When 6H-Ba3ZnSb2O9 is calculated with GW (G₀W₀@r²SCAN), the calculated Eg (direct) is 4.67 eV, the spectral weight of the quasiparticle peak at the VBM is 0.77, the spectral weight of the quasiparticle peak at the CBM is 0.83, the calculated electronic band gap Eg with SOC included is 4.67 eV and the calculated SOC-corrected minimum direct gap is 4.67 eV.
In experiments on Zn3Ag (P63/mmc), the formation enthalpy is -21.8 kJ/mol, or -0.0564 eV/atom (298 K). When Zn3Ag (space group P-6m2) is calculated with hybrid DFT (HSE06), the enthalpy of formation is -0.04 eV/atom.
When vanadyl phosphate (VO(PO4)) (space group C2/m) is calculated with r²SCAN+rVV10, the mean Bader basin volume V_Bader of V is 6.6 Å3, the mean Bader basin volume V_Bader of P is 2.7 Å3 and the mean Bader basin volume V_Bader of O is 14.2 Å3.
We ran r²SCAN shifted to the HSE06 gap on Ta2O3(SeO3)2 (space group P21/c) and found that its energy at which direct absorption first reaches 1 per micrometre is 4.71 eV, its calculated absorption threshold measured from the band-gap energy is 0.05 eV, its energy at which direct absorption first reaches 10 per micrometre is 4.86 eV, its α_direct at λ = 589 nm is 0.00 per μm and its η_max of an ideal 0.5 μm thick solar cell (direct transitions only) is 0.0 %.
When ScRhIr2 (space group P4/mmm) is calculated with hybrid DFT (HSE06), the C13 is 199.3 GPa, the C33 is 348.9 GPa, the C44 is 172.5 GPa, the ν_VRH is 0.280, the longitudinal wave speed cL in a polycrystal is 5.321 km s⁻¹ and the transverse elastic wave velocity in the polycrystal is 2.942 km s⁻¹.
When ThIrSn (space group P-62m) is calculated with DFT (LDA), the density is 13.86 g/cm3, the formation energy with respect to competing phases is -119 meV/atom and the DOS at EF is 0.21 per eV per atom.
We ran DFT (r2SCAN) on V3Te4Se2 (space group C2/m) and found that its magnetic transition temperature (MFA) is 750 K and its ΘCW is 744 K.
When BaSnO3 (110) covered by SiO2 (100) [I-42d] is calculated with r²SCAN+rVV10 with HSE06 band edges, the VBO (SiO2 − BaSnO3) is -1.53 eV and the CBO (SiO2 − BaSnO3) is 3.72 eV.
We ran DFT (r2SCAN) on rubidium difluoroiodate (RbIO2F2) (space group Pca2_1) (remark: signs depend on the cell's orientation) and found that its electrooptic constant r33 is 5.50 pm/V, its electrooptic constant r42 is 1.48 pm/V, its electrooptic constant r13 is 0.61 pm/V, its electrooptic constant r23 is 0.59 pm/V and its electrooptic constant r51 is 0.37 pm/V.
When LiBa4AuC2O10 (space group I-42m) is calculated with DFT (r2SCAN), the wavenumber of the lowest-lying optical phonon at the Brillouin zone centre (negative if imaginary) is 55.43 cm^-1, the relative permittivity εr (electronic contribution, averaged over directions) is 3.519, the long-wavelength index of refraction (isotropic average) is 1.876 and the ne − no is -0.049.
When K3LaTh2Te6 (space group C2/m) is calculated with r²SCAN+rVV10, the main component Vzz of the EFG tensor at La is 0.68 ×10²¹ V/m², the La-site field-gradient asymmetry parameter is 0.04, the La quadrupolar coupling constant CQ (absolute value) is 3.37 MHz, the position of the highest-frequency peak in the lanthanum NQR spectrum is 0.721 MHz, the main component Vzz of the EFG tensor at Th is -2.33 ×10²¹ V/m² and the Th-site field-gradient asymmetry parameter is 0.01.
We ran GW (G₀W₀@r²SCAN) on Ti2ZrSnS8 (space group P2/m) (on the lattice of Hf2ZrSnS8) and found that its calculated minimum direct band gap is 1.297 eV.
When holes in the valence band of magnesium hexafluorosilicate (MgSiF6) (space group R-3) is calculated with r²SCAN+SOC (remark: The holes are so heavy that they may hop rather than move in bands, which the calculation assumes), the thermopower S with 1e+18 carriers/cm³ at 900 K is 935 uV/K, the thermopower S with 1e+19 carriers/cm³ at 900 K is 737 uV/K, the thermopower S with 1e+20 carriers/cm³ at 900 K is 538 uV/K and the thermopower S with 1e+21 carriers/cm³ at 900 K is 339 uV/K.
When Cs3GeSe3 (space group C2/c) is calculated with r²SCAN+rVV10, the bulk modulus B is 15 GPa.
When Ca3Be2TiSi2As6O20 (space group P-3c1) is calculated with DFT (r2SCAN), the energy above the ground-state hull is 0.0 meV/atom, the atomisation energy per atom is 5.43 eV/atom and the density is 3.66 g/cm3.
We ran DFT (r2SCAN) on CsNaPuO3 (space group P2_1/m) and found that its site-projected magnetic moment of Pu is 3.51 μ_B.